Calculated properties

SeTa (#166) / rev-vdW-DF2 / cell volume (hexagonal axes) 250.6 Å³ / number of atoms in the cell 12
AlIn4Sb5 (#160) / HSE06 hybrid DFT / unit cell volume (hexagonal axes) 1016 Å³ / number of formula units Z 3
FLuSe (#129) / r2SCAN meta-GGA / cell volume V 100.8 Å³ / number of atoms in the cell 6
LiNiSn (#62) / r2SCAN meta-GGA / cell volume V 202.2 Å³ / number of formula units Z 4